Computed values

According to DFT (LDA), Mg2Hg3ZnTe6 (space group No. 8) has a unit cell volume of 768.5 Å³, a number of atoms in the cell of 24 and a volume per atom of 32.02 Å³.